{"formula": "Ba-Ga compound BaGa", "sg": "R-3m", "xc": "r2SCAN", "unit-cell volume (hexagonal axes, 12 atoms) [Å³]": 473.2}
{"formula": "Ti-In-Al compound Ti2InAl", "sg": "P4/mmm", "xc": "PBEsol", "unit-cell volume (4 atoms) [Å³]": 68.33}
{"formula": "Y-Pd-Zn-Ga compound YPd2ZnGa2", "sg": "P-3m1", "xc": "PET-OMat-S (machine-learned potential)", "unit-cell volume [Å³]": 107.6, "number of formula units Z": 1}
{"formula": "Ru-Cu-Al compound RuCuAl2", "sg": "P4/mmm", "xc": "LDA", "unit-cell volume (Z = 1) [Å³]": 51.01}
{"formula": "Mg-Ta-Co compound MgTaCo2", "sg": "P4/mmm", "xc": "PET-OMat-S (machine-learned potential)", "unit-cell volume [Å³]": 57.52, "number of formula units Z": 1}
{"formula": "zirconium phosphide Zr8P7", "sg": "Fm-3m", "xc": "r2SCAN", "unit-cell volume [Å³]": 1162, "number of atoms in the cell": 60}
{"formula": "hafnium molybdenum cobalt silicide HfMoCo2Si2", "sg": "Pmc2_1", "xc": "PBE", "unit-cell volume (12 atoms) [Å³]": 161.6}
{"formula": "TlAg4CuSe3", "sg": "C2/m", "xc": "r2SCAN", "unit-cell volume (36 atoms) [Å³]": 769.3}
{"formula": "C14H8Hg2I4S6", "sg": "P-1", "xc": "rVV10", "unit-cell volume (34 atoms) [Å³]": 608.2}
{"formula": "Ni-Ag compound Ni4Ag", "sg": "R-3m", "xc": "HISS", "remark": "doubtful", "unit-cell volume (hexagonal axes, Z = 3) [Å³]": 194.4, "volume per atom [Å³]": 12.96}
{"formula": "wolframite-type MgMoO4", "sg": "P2/c", "xc": "HSE06", "unit-cell volume [Å³]": 130.2, "number of formula units Z": 2, "volume per atom [Å³]": 10.85}
{"formula": "demicheleite-(Cl) (BiSCl)", "sg": "Pnma", "xc": "LDA", "unit-cell volume [Å³]": 283.6, "number of atoms in the cell": 12, "volume per atom [Å³]": 23.63}
{"formula": "C1 Ge1", "sg": "P-6m2", "xc": "MACE-MPA-0+D3(BJ) (machine-learned potential)", "unit-cell volume (4 atoms) [Å³]": 49.68}
{"formula": "Mo1 S1 Se3 Ti1", "sg": "Pm", "xc": "rev-vdW-DF2", "unit-cell volume [Å³]": 119.8, "number of formula units Z": 1}
{"formula": "barium niobium nitride Ba2NbN3", "sg": "Cmce", "xc": "r2SCAN", "unit-cell volume (Z = 8) [Å³]": 973.9, "volume per atom [Å³]": 20.29}
{"formula": "B2 Ca1 S4", "sg": "Cccm", "xc": "HISS+SOC", "unit-cell volume [Å³]": 500.4, "number of formula units Z": 4}